rhombohedral AlIrS3 in R3c by HSE06 -> calculated energy gap 2.18 eV
rhombohedral Sr2ScVO6 in R32 by r²SCAN -> heat of formation -3.22 eV atom⁻¹
BiSbSe3, neutral Bi-site vacancy in a sheet, 35-atom supercell by PBEsol -> calculated largest Eg near the Fermi energy 0.692 eV, calculated E_gap (HOMO-LUMO) 0.000 eV
trigonal MgTi2CdC in P3m1 by PBEsol -> mean atomic volume 15.9 Å³/atom
TiTaB in Cmcm by r²SCAN -> mean atomic volume 13.1 Å³/atom
orthorhombic barium thioaluminate in Cccm by r²SCAN -> mean atomic volume 25.8 Å³/atom
monoclinic BaB2O3F2 in P21 by r²SCAN -> shear elastic modulus 61 GPa, elastic modulus 151 GPa
trigonal GaAl5Sb6 in P3m1 by SCAN -> calculated largest Eg near the Fermi energy 0.766 eV, calculated E_gap (HOMO-LUMO) 0.766 eV